{"formula": "orthorhombic Ba2Ti2PN3", "sg": "#74", "xc": "r²SCAN", "unit-cell volume (32 atoms) [Å³]": 583.1}
{"formula": "tetragonal LaNiO2", "sg": "#123", "xc": "LDA+U", "remark": "doubtful", "cell volume (4 atoms) [Å³]": 50.39}
{"formula": "W3Cu", "sg": "Pm-3m", "xc": "PBEsol", "unit-cell volume (4 atoms) [Å³]": 58.45}
{"formula": "Zr4SiC", "sg": "Imma", "xc": "PBEsol", "volume of the conventional unit cell [Å³]": 469.0, "number of formula units Z": 4}
{"formula": "hexagonal Li2Ba2AgAsTe2", "sg": "#186", "xc": "r2SCAN+rVV10", "volume of the conventional unit cell (16 atoms) [Å³]": 467.7}
{"formula": "Hf5PbSnB8", "sg": "P-6m2", "xc": "r²SCAN", "volume of the conventional unit cell (30 atoms) [Å³]": 382.5}
{"formula": "rhombohedral Zr2OsCo", "sg": "#166", "xc": "HSE06", "remark": "not the ground state", "unit cell volume (hexagonal axes, 12 atoms) [Å³]": 207.3, "volume per atom [Å³]": 17.27}
{"formula": "monoclinic MgScSbO5", "sg": "#15", "xc": "r2SCAN+rVV10", "unit-cell volume (64 atoms) [Å³]": 734.7, "volume per atom [Å³]": 11.48}
{"formula": "1T-HfS2", "sg": "P-3m1", "xc": "PBE+D3(BJ)", "volume of the unit cell (3 atoms) [Å³]": 64.53}
{"formula": "rhombohedral Hf6Zn7", "sg": "#166", "xc": "r²SCAN", "unit cell volume (hexagonal axes) [Å³]": 673.9, "number of formula units Z": 3}
{"formula": "monoclinic PbCo(SO4)2", "sg": "#12", "xc": "r2SCAN+U", "unit cell volume (Z = 2) [Å³]": 318.7}
{"formula": "K3Ni4Cr2F18", "sg": "C2", "xc": "r2SCAN+U+rVV10", "unit cell volume (Z = 2) [Å³]": 790.0, "volume per atom [Å³]": 14.63}
{"formula": "tetragonal Cu3Se2", "sg": "#99", "xc": "PBEsol", "unit cell volume [Å³]": 81.04, "number of atoms in the cell": 5}
{"formula": "cubic La2MgZrO6", "sg": "#225", "xc": "r²SCAN", "volume of the conventional unit cell [Å³]": 520.4, "number of atoms in the cell": 40}
{"formula": "RbLi2YSb2", "sg": "P-3m1", "xc": "r2SCAN+rVV10", "unit cell volume [Å³]": 169.9, "number of formula units Z": 1}
{"formula": "monoclinic RbKOsO2F4", "sg": "#8", "xc": "LDA", "cell volume [Å³]": 253.9, "number of atoms in the cell": 18, "volume per atom [Å³]": 14.10}
{"formula": "monoclinic TiMo6", "sg": "#12", "xc": "PET-OMat-S (machine-learned potential)", "unit-cell volume [Å³]": 220.9, "number of atoms in the cell": 14}
{"formula": "cubic Laves phase LaOs2", "xc": "revTPSS", "cell volume [Å³]": 450.7, "number of formula units Z": 8}
{"formula": "tetragonal TaZnAl2", "sg": "#123", "xc": "HSE06", "volume of the unit cell (Z = 1) [Å³]": 61.51}
{"formula": "SnGe2", "sg": "Pnnm", "xc": "PET-OMAD-S (machine-learned potential)", "remark": "doubtful: it relaxed to a cell whose proportions differ from the given one's by over 8%", "volume of the unit cell (6 atoms) [Å³]": 138.4}
{"formula": "GeTiO3", "sg": "R-3", "xc": "SevenNet-0 (machine-learned potential)", "volume of the conventional unit cell (hexagonal axes, Z = 6) [Å³]": 449.4}
{"formula": "rhombohedral ScInTe2", "sg": "#166", "xc": "r2SCAN+rVV10", "unit cell volume (hexagonal axes, 12 atoms) [Å³]": 361.3}
{"formula": "hexagonal TeSe", "sg": "#186", "xc": "r²SCAN", "volume of the conventional unit cell (4 atoms) [Å³]": 181.9, "volume per atom [Å³]": 45.46}
{"formula": "tetragonal Fe4Ga", "sg": "#87", "xc": "r²SCAN", "unit cell volume (Z = 2) [Å³]": 121.9}